Mn2PtAu4 [C2/m] | r2SCAN meta-GGA | partial DOS of Mn 3d states at EF per eV and Mn atom: 0.24 | partial DOS of Pt 5d states at EF per eV and Pt atom: 0.25 | partial DOS of Au 5d states at EF per eV and Au atom: 0.065
Ba2Hg(BO3)2 [Aea2] | r2SCAN0 | calculated Eg (direct): 5.41 eV | theoretical density: 5.14 g/cm³ | energy above the lowest-energy combination of other phases: 30 meV per atom